First-principles data

- AlGa5Zn4 (space group P-1, triclinic): r²SCAN B_0 65 GPa
- Sc5MnPt6 (space group Immm): r²SCAN Sc 3d orbital occupancy per atom 1.8, occupied Sc 3d band center relative to the Fermi level -3.15 eV, Mn 3d orbital occupancy per atom 5.4, occupied Mn 3d band center relative to the Fermi level -3.59 eV, Pt 5d orbital occupancy per atom 9.0, occupied Pt 5d band center relative to the Fermi level -3.77 eV